## layered LiMoO2 [R-3m], under 6 GPa
HSE12s results
remark: without LO-TO splitting
highest-frequency Γ mode without LO–TO splitting: 719 cm⁻¹

## C26H24N6O4 [P-1]
r2SCAN+rVV10 results
shortest H–N distance: 1.04 angstrom
shortest C–H distance: 1.08 angstrom
shortest C–O distance: 1.25 angstrom
shortest N–N distance: 1.26 angstrom
shortest C–C distance: 1.38 angstrom

## MgMnF4 [P21/c], O substituting for F (next to 1 Mg and 2 Mn), 1 in 24
HLE16 results
net magnetic moment of the simulation cell (spin only): 1 μ_B
largest single-site spin moment (m_max): 4.736 μ_B

## Fd-3m C(110) on Pnma Sr3SiO(100)
r2SCAN+rVV10 results
d_min (film–substrate): 2.70 angstrom

## Y-Zr-Au compound YZrAu2 [Amm2]
r²SCAN results
Vzz at the Y nucleus: 3.71 ×10²¹ V/m²
EFG asymmetry parameter η at the Y site: 0.02
EFG asymmetry parameter η at the Zr site: 0.85

## Mg2ScO2(BO3) [Pbam], holes
r2SCAN+SOC results
S (600 K, doping 1e+18 cm⁻³): 773 μV/K
S (600 K, doping 1e+19 cm⁻³): 574 μV/K
S (600 K, doping 1e+20 cm⁻³): 377 μV/K
S (600 K, doping 1e+21 cm⁻³): 187 μV/K

## Hf-Ni-Cu compound Hf2Ni3Cu4 [C2/m], (001) slab, t_film = 6.0 Å
r2SCAN+rVV10 results
surface energy per unit area: 2.1 J m⁻²

## PdSe2O5 [C2/c], substitutional F impurity at the O site, 8f (0.13, 0.23, 0.13)
r2SCAN+rVV10 with HSE06 band edges results
0–0 transition energy for hole capture starting from charge state 0: 1.64 eV